Within r²SCAN+rVV10, EuRbGeS4 in No. 4 is found to have a resistivity times mean free path along worst axis of 622 ×10⁻¹⁶ Ω m² and a spin polarisation of current of 99 %.
Within r2SCAN meta-GGA, Co10BaAs6 in No. 62 is found to have a resistivity times mean free path along worst axis of 102 ×10⁻¹⁶ Ω m².
Pt3LaGe2 in No. 12 was studied in r2SCAN meta-GGA, where its resistivity times mean free path along worst axis equals 33.1 ×10⁻¹⁶ Ω m².
MoW4Ta5 in No. 123 was studied in r2SCAN meta-GGA, where its resistivity times mean free path along worst axis equals 8.83 ×10⁻¹⁶ Ω m².